Calculated properties

SevenNet-0 (machine-learned potential) gives M-type LuO4Ta a cell volume V (24 atoms) of 288.2 Å³ and a volume per atom of 12.01 Å³.

PET-OMAD-S (machine-learned potential) gives BiGaHf2Pt2 (I-42d) a cell volume V of 496.5 Å³ and a number of atoms in the cell of 24.

DFT-PBEsol gives AgBiP2S6 (P-1) a cell volume V of 436.2 Å³ and a number of atoms in the cell of 20.

r2SCAN0 predicts that hexagonal Mn5Si3 (P63/mcm) has a cell volume V (16 atoms) of 240.8 Å³.